Formula & Space group & System & Theory & Result \\
\hline
zirconium telluride (Zr$_2$Te) & C2/m, no. 12 & (20-1) surface plane, outermost layer Te, subsurface Zr and Zr & r2SCAN+rVV10 & shift of the outer Te atoms toward the vacuum, relative to the slab midplane 0.24 Å \\
MoN & Pnma & (001) surface, ending in N over Mo & DFT (r2SCAN) & shift of the outer N atoms toward the vacuum, relative to the slab midplane -0.27 Å \\
MgSi$_{16}$O$_{32}$(001) surface & P2/m, no. 10 & outermost layer 2 O, subsurface Si$_2$O, Si$_2$O and 2 O & DFT (r2SCAN) & shift of the outer O atoms toward the vacuum, relative to the slab midplane -0.98 Å \\
La$_3$AgSiS$_7$(11-20) surface & P6$_3$, no. 173 & outermost layer La, subsurface S, La and 2 S & DFT (r2SCAN) & shift of the outer La atoms toward the vacuum, relative to the slab midplane -0.36 Å \\
yttrium bismuth gallium sulfide (Y$_2$BiGaS$_6$) & P2$_1$/m, no. 11 & (100) surface plane, outermost layer Bi, subsurface half a plane of S and S & r2SCAN+rVV10 & shift of the outer Bi atoms toward the vacuum, relative to the slab midplane -0.28 Å \\
SrCa2In2Ge & Cmcm & (100) surface, ending in SrCa2In2Ge over SrCa2In2Ge & DFT (r2SCAN) & shift of the outer Sr atoms toward the vacuum, relative to the slab midplane 0.10 Å; shift of the outer Ca atoms toward the vacuum, relative to the slab midplane -0.27 Å; shift of the outer In atoms toward the vacuum, relative to the slab midplane 0.09 Å; shift of the outer Ge atoms toward the vacuum, relative to the slab midplane -0.21 Å \\
Ag$_2$PO$_3$F(100) surface & C2/c, no. 15 & outermost layer O (out of OF), subsurface P, O, F (out of OF) and Ag & DFT (r2SCAN) & shift of the outer O atoms toward the vacuum, relative to the slab midplane -0.83 Å \\
La2RhSi3 & P6/mmm & (20-21) surface, ending in RhSi3 over 4 La & DFT (r2SCAN) & shift of the outer Si atoms toward the vacuum, relative to the slab midplane -0.13 Å; shift of the outer Rh atoms toward the vacuum, relative to the slab midplane -0.76 Å \\
potassium platinum telluride (K$_2$PtTe$_2$) & Immm, no. 71 & (011) surface plane, outermost layer K, subsurface Te & r2SCAN+rVV10 & shift of the outer K atoms toward the vacuum, relative to the slab midplane -0.16 Å \\
lead zirconium titanium oxide (Pb$_5$Zr$_2$Ti$_3$O$_{15}$) & Pmm2, no. 25 & (010) surface plane, outermost layer half a plane of PbO, subsurface ZrO$_2$, PbO and TiO$_2$ & DFT (r2SCAN) & shift of the outer Pb atoms toward the vacuum, relative to the slab midplane -0.26 Å; shift of the outer O atoms toward the vacuum, relative to the slab midplane -0.12 Å \\
platinum boride (Pt$_2$B) & P6$_3$/mmc, no. 194 & (10-10) surface plane, outermost layer Pt$_2$B, subsurface Pt$_2$B & DFT (r2SCAN) & shift of the outer Pt atoms toward the vacuum, relative to the slab midplane -0.18 Å; shift of the outer B atoms toward the vacuum, relative to the slab midplane -0.28 Å \\
Cs$_2$ReO$_3$Cl$_3$(101) surface & Pnma, no. 62 & outermost layer 2 Cl, subsurface CsCl & r2SCAN+rVV10 & shift of the outer Cl atoms toward the vacuum, relative to the slab midplane -0.06 Å \\
CoMoTeO$_6$(013) surface & P2$_1$2$_1$2, no. 18 & outermost layer half a plane of O, subsurface half a plane of Te, O (out of CoO$_2$), half a plane of O, Mo, O, O, half a plane of O, CoO (out of CoO$_2$), half a plane of Te, CoO$_2$, half a plane of O and Mo & r2SCAN+U+rVV10 & shift of the outer O atoms toward the vacuum, relative to the slab midplane -0.17 Å \\
GeSi3O8 & P3221 & (10-10) surface, ending in half a plane of Si over 2 O & DFT (r2SCAN) & shift of the outer Si atoms toward the vacuum, relative to the slab midplane -1.39 Å \\
zirconium aluminum carbide (Zr$_3$AlC) & Cmcm, no. 63 & (011) surface plane, outermost layer Zr, subsurface Zr, Zr and Al$_2$C$_2$ & DFT (r2SCAN) & shift of the outer Zr atoms toward the vacuum, relative to the slab midplane -0.22 Å \\
xenotime-type ScAsO$_4$(110) surface & - & outermost layer 2 O, subsurface ScAs & DFT (r2SCAN) & shift of the outer O atoms toward the vacuum, relative to the slab midplane 0.06 Å \\